Calculated properties

With DFT-PBEsol, we obtain for InBAlN3 (P21) a volume of the conventional unit cell (Z = 2) of 118.7 Å³.
Calculations on HfMoN2 (P-6m2) with DFT-PBEsol yield a volume of the conventional unit cell (Z = 1) of 42.15 Å³.
With WC, we obtain for AlYZn2 (#225) a volume of the conventional unit cell of 283.6 Å³ and a number of formula units Z of 4.
Calculations on AsBr2Na5S4 (#38) with r2SCAN+rVV10 yield a volume of the conventional unit cell of 604.8 Å³, a number of formula units Z of 2 and a volume per atom of 25.20 Å³.
With HSEsol+SOC, we obtain for B4Hf3Ti (#25) a volume of the conventional unit cell of 96.91 Å³ and a number of atoms in the cell of 8.
With DFT (LDA), we obtain for AgBr6Cu (#148) a volume of the conventional unit cell (hexagonal axes, Z = 3) of 573.6 Å³.
Calculations on As2Au2Sr (#139) with BLYP yield a volume of the conventional unit cell (10 atoms) of 248.3 Å³ and a volume per atom of 24.83 Å³.
Calculations on AgBiSr (#194) with DFT-PBE yield a volume of the conventional unit cell (6 atoms) of 185.9 Å³ and a volume per atom of 30.98 Å³.